We ran HSE on the Y-Ir-Ni compound Y2IrNi3 in #166 and found that its formation enthalpy is -0.51 eV atom⁻¹.
When the strontium magnesium vanadium oxide Sr3MgV2O9 in #164 is calculated with r2SCAN shifted to the HSE06 gap, the n(0) is 2.34, the ε∞ is 5.46, the 589 nm refractive index is 2.51, the optical anisotropy Δn in the long-wavelength limit is 0.077, the birefringence Δn at 589 nm is 0.118 and the photon energy hν at the 1 per micron onset of direct absorption is 2.87 eV.
We ran GGA-PBEsol on Sc2Ni6B in Fm-3m (+0.8% uniaxial strain along [110]) and found that its cell volume per atom is 11.6 Å3/atom.
When a (110) film of MnNi3Ga (about 8 Å thick (on the ordered crystal's own axes)) is calculated with r²SCAN, the net magnetization is 0.98 Bohr magnetons per atom.